BaMo0.75W0.25O4 in I41/a, random-alloy phase | r2SCAN | mean separation between nearest-neighbor molybdenum and oxygen atoms: 1.77 Å | mean separation between nearest-neighbor tungsten and oxygen atoms: 1.78 Å